Task: estimate the r2SCAN result for RuLa$_5$Te$_4$ (space group I4/m, #87).
Answer: lattice parameter along the a axis 10.10 Å, c 6.574 Å, mass per unit volume 6.463 g/cm³, mean nearest-neighbour (NN) spacing 2.992 Å and min. internuclear distance 2.751 Å

Q: What does r2SCAN give for Rh$_4$Fe$_3$Ge (space group P4/mmm, #123)?
A: The small-sphere absorption in water over the 400–700 nm range is 9.5 μm²/μm³ and the small-sphere absorption in water over the 700–1350 nm range is 2.6 μm²/μm³.

Q: What does r2SCAN give for Al$_5$PtCe (space group P4/mmm, #123)?
A: The small-sphere absorption in water over the 400–700 nm range is 15 μm²/μm³ and the small-sphere absorption in water over the 700–1350 nm range is 5.3 μm²/μm³.

Task: estimate the r²SCAN+rVV10 with HSE06 band edges result for germanium replacing arsenic in Al$_2$K$_3$As$_3$ (space group P2$_1$/m, #11) (site 2e at 0.31 0.25 0.47).
Answer: unpaired-spin count for q = +1 0.00, unpaired-spin count for q = 0 1 and unpaired-spin count for q = -1 0.00

Task: estimate the r2SCAN result for Li$_2$GeTeO$_6$ (space group R3, #146).
Answer: formation energy -1.74 eV per atom

Q: What does PBEsol give for Cd7S5Se2 (space group R3m)?
A: The Debye temperature from elastic constants is 207.0 K.

Q: What does DSH give for corundum-type indium oxide (space group R$\bar{3}$c, #167)?
A: The theoretical band gap is 3.53 eV.
When it is measured, the optical gap is 3.7 eV (corundum (α)).

Q: What does r²SCAN+rVV10 give for C10H16O (space group P21)?
A: The mean C Bader volume is 8.1 Å^3, the mean H Bader volume is 6.6 Å^3 and the mean O Bader volume is 18.7 Å^3.

Q: What does r2SCAN give for ScLaB$_{12}$ (space group P4/mmm, #123)?
A: The La 5d electron count per atom (filled states) is 1.6, the band center ε_5d − E$_F$ of occupied La states is -5.05 eV, the La 4f electron count per atom (filled states) is 0.3, the band center ε_4f − E$_F$ of occupied La states is -2.82 eV, the Sc 3d electron count per atom (filled states) is 1.5 and the band center ε_3d − E$_F$ of occupied Sc states is -2.71 eV.

Q: What does r2SCAN give for Ga$_8$Mg$_3$ (space group C2/m, #12)?
A: The mean Bader charge on magnesium atoms is 1.55 e and the mean Bader charge on gallium atoms is -0.58 e.

Task: estimate the r2SCAN result for PdErSb (space group F$\bar{4}$3m, #216).
Answer: Er–Pd nearest-neighbor distance 2.82 Å and Pd–Sb nearest-neighbor distance 2.82 Å

Task: estimate the r2SCAN result for Sc5Zr (space group Cm).
Answer: Sc 3d electron count per atom (filled states) 1.8, band center ε_3d − E$_F$ of occupied Sc states -0.92 eV, Zr 4d electron count per atom (filled states) 3.3 and band center ε_4d − E$_F$ of occupied Zr states -1.01 eV

Q: What does r2SCAN give for Hf4Ni2S (space group C2/m)?
A: The 5d-projected local density of states at the Fermi level per eV per hafnium atom is 0.66, the 3d-projected local density of states at the Fermi level per eV per nickel atom is 0.32 and the 3p-projected local density of states at the Fermi level per eV per sulfur atom is 0.061.

Task: estimate the r²SCAN+rVV10 result for GaInP$_2$S$_8$ (space group P222, #16).
Answer: In 5s electron count per atom (filled states) 0.9, VBM-referenced center of mass of the occupied In 5s partial DOS -6.08 eV, In 5p electron count per atom (filled states) 1.5, Ga 4s electron count per atom (filled states) 0.9, VBM-referenced center of mass of the occupied Ga 4s partial DOS -7.31 eV and Ga 4p electron count per atom (filled states) 1.6

Task: estimate the r2SCAN result for Be$_2$BaGe$_2$O$_7$ (space group Pmn2$_1$, #31).
Answer: EFG V$_{zz}$ (Ba) -2.68 ×10²¹ V/m², Ba-site field-gradient asymmetry parameter 0.63, magnitude of C$_Q$(Ba) 15.3 MHz, highest NQR transition frequency for Ba 8.14 MHz, EFG V$_{zz}$ (Be) -0.21 ×10²¹ V/m² and Be-site field-gradient asymmetry parameter 0.54

Task: estimate the r2SCAN result for SrZn2(AsO4)2 (space group P21/c).
Answer: elastic stiffness constant C$_{44}$ 31.2 GPa, elastic stiffness constant C$_{55}$ 16.3 GPa, elastic stiffness constant C$_{66}$ 27.3 GPa, elastic stiffness constant C$_{15}$ -8.2 GPa, elastic stiffness constant C$_{25}$ -5.0 GPa and elastic stiffness constant C$_{35}$ 2.2 GPa

Q: What does rev-vdW-DF2 give for MoS7F48 (space group Im-3m)?
A: The formation energy is -1.88 eV per atom.

Task: estimate the r²SCAN shifted to the HSE06 gap result for cubic perovskite PaRbO$_3$.
Answer: n$_∞$ 1.94, ion-clamped dielectric constant 3.77, refractive index at 589 nm 1.98, Abbe number (ν$_d$) 37, photon energy at which the direct absorption coefficient reaches 1 μm⁻¹ 5.68 eV and theoretical energy difference ΔE (absorption onset minus band gap) 0.70 eV

Q: What does r²SCAN+rVV10 give for Cs2CeTm2S6 (space group C2/m) (remark: 4f levels left out)?
A: The theoretical band gap is 1.47 eV.

Task: estimate the r²SCAN+U result for V$_4$SrO$_9$ (space group P4/n, #85).
Answer: Pugh ratio (K/G) 1.38, longitudinal sound velocity 5.26 km/s, shear-wave speed c$_s$ 3.19 km/s, average sound velocity 3.52 km/s, Debye temperature 443 K and κ$_{ph}$,min 1.2 W/(m·K)

Q: What does HSE06 give for LiMoBr6 (space group C2/m)?
A: The largest unsigned sphere-projected magnetic moment among molybdenum sites is 0.83 μ_B.

Q: What does CHGNet 0.3.0+D3(BJ) (machine-learned potential) give for HgLiBr$_3$ (space group C2/m, #12) (-1% biaxial strain in the (001) plane)?
A: The lowest Γ-point phonon frequency excluding acoustic modes (imaginary reported as negative) is 15.75 cm-1.

Q: What does r2SCAN give for InZnCu$_2$S$_4$ (space group I$\bar{4}$2m, #121)?
A: The modulus of rigidity is 26.5 GPa, the Young's modulus of elasticity is 71.4 GPa, the Poisson's ratio σ is 0.35, the mass per unit volume is 4.57 g/cm³, the K is 77.8 GPa and the universal anisotropic index is 1.1.

Q: What does r²SCAN+rVV10 give for Pu$_2$PaRb$_2$S$_6$ (space group C2/m, #12)?
A: The Pu 5f electron count per atom (filled states) is 5.3, the VBM-referenced center of mass of the occupied Pu 5f partial DOS is -1.31 eV, the S 3p electron count per atom (filled states) is 4.6 and the VBM-referenced center of mass of the occupied S 3p partial DOS is -3.49 eV.

Task: estimate the HSE06 result for a (120)-oriented surface of MgAg$_2$GeS$_4$ (space group Pmn2$_1$, #31) (AgS-terminated, with Mg, S and S beneath, from the bulk band edges).
Answer: E$_{vac}$ − E$_{VBM}$ 6.16 eV

Task: estimate the r2SCAN result for AlN (aluminum nitride) (space group R3m, #160) (at 600 K).
Answer: phononic part of the thermal conductivity for heat flow along the crystallographic a axis 98 W/(m·K), LTC along the b-axis 98 W/(m·K) and κ$_{lat}$ (c axis) 74 W/(m·K)

Task: estimate the r2SCAN result for Ir$_2$Rh$_3$Mg (space group C2/m, #12).
Answer: minimum Rh–Rh interatomic distance 2.67 Å, Rh–Ir nearest-neighbor distance 2.68 Å and Mg–Rh nearest-neighbor distance 2.71 Å

Q: What does r²SCAN+rVV10 give for AlGaBa$_2$ (space group R3m, #160)?
A: The energy above hull (E$_{hull}$) is 23 meV per atom, the cohesive energy is 3.18 eV per atom and the mass per unit volume is 3.87 g/cm³.

Q: What does r2SCAN give for In2Ge2O7 (space group Fd-3m)?
A: The slope of ω(P) for the highest-energy phonon is 5.2 cm-1/GPa, the Grüneisen parameter γ$_i$ of the highest-wavenumber mode is 1.45, the min. Grüneisen γ (modes ≥ 50 cm-1) is 0.6 and the B$_0$ is 229 GPa.

Task: estimate the r²SCAN with HSE06 band edges result for a zinc interstitial in tetragonal zirconia (in the growth that favours it most) (remark: further charges may be stable).
Answer: formation energy at the VBM for charge state +2 -3.70 eV and formation energy at the VBM for charge state 0 6.16 eV

Task: estimate the r2SCAN result for TaMgTeO$_6$ (space group P$\bar{3}$1c, #163).
Answer: density of states at the Fermi level with spin-orbit coupling 0.07 per eV per atom

Task: estimate the vdW-DF2 result for a (100)-oriented surface of anatase-type TaNO (7.8 Å film) (remark: doubtful: it includes the strain energy of another functional's geometry).
Answer: γ$_{surf}$ 1.00 J/m2